Computed values

Formula & Symmetry & System & Method & Remark & Result \\
\hline
intermetallic Sc3Au2Ag & P4/mmm & - & HSE06 & - & calculated band gap E_g 0.00 eV \\
a-Ta0.67Hf0.18Si0.15Ox & - & - & r²SCAN & a learned potential made the glass & total dielectric constant (electronic + ionic) 15.731 \\
BiMg2SbO6 & R3 & - & r²SCAN & signs depend on the cell's orientation & second-order non-linear optical coefficient d33 3.94 pm/V; second-order non-linear optical coefficient d22 -2.37 pm/V; second-order non-linear optical coefficient d31 -0.87 pm/V; second-order non-linear optical coefficient d11 0.37 pm/V \\
BaZr(AsO4)2 & C2/m & holes & r²SCAN with spin–orbit coupling & - & peak relaxation-time-normalized power factor at 300 K 13 ×10¹⁰ W/(m K² s); peak relaxation-time-normalized power factor at 600 K 23 ×10¹⁰ W/(m K² s); peak relaxation-time-normalized power factor at 900 K 27 ×10¹⁰ W/(m K² s) \\
ordered inverse spinel Zn2SnO4 & P4_122 & n-type conduction & HSE06 with spin–orbit coupling & - & peak relaxation-time-normalized power factor at 300 K 2.1 ×10¹⁰ W/(m K² s); peak relaxation-time-normalized power factor at 600 K 5.8 ×10¹⁰ W/(m K² s); peak relaxation-time-normalized power factor at 900 K 11 ×10¹⁰ W/(m K² s) \\
intermetallic LaAu4 & I4/mmm & - & r²SCAN & - & Bader volume averaged over La sites 20.5 Å³; Bader volume averaged over Au sites 22.1 Å³ \\
Cu2Te & Cmcm & - & HSE06+D3(BJ) & doubtful: it includes the strain energy of another functional's geometry & relative energy E_rel (reference: C2/m structure) 135.4 meV atom⁻¹ \\
niobium sulfide Nb21S8 & I4/m & neutral sulfur monovacancy, 8h site at (0.06, 0.14, 0), S-rich conditions & r²SCAN & - & energy of formation 3.54 eV \\
yttrium zinc antimonide Y4ZnSb & F-43m & - & r²SCAN & - & Y-4d N(E_F) per eV per Y atom 0.86; Zn-3d N(E_F) per eV per Zn atom 0.019; Sb-5s N(E_F) per eV per Sb atom 0.005; Sb-5p N(E_F) per eV per Sb atom 0.059 \\
Mo(110) on a β-NaFeO2-type LiGaO2(010) substrate & - & - & r²SCAN+rVV10 with HSE06 band edges & the interface didn't stay intact & n-type barrier height 1.03 eV \\
TaV3Ru6 & P21/m & - & r²SCAN & - & DOS at the Fermi level (SOC included) 0.55 per eV per atom; atomisation energy per atom including spin-orbit effects 6.09 eV per atom \\
BiMn2O2(PO4) & Pnma & - & r²SCAN+U & - & P a-axis RMS displacement at 298 K 0.087 angstrom; √⟨u_b²⟩ of P at 298 K 0.076 angstrom; rms displacement of P along c at 298 K 0.080 angstrom; O a-axis RMS displacement at 298 K 0.124 angstrom; √⟨u_b²⟩ of O at 298 K 0.114 angstrom; rms displacement of O along c at 298 K 0.103 angstrom \\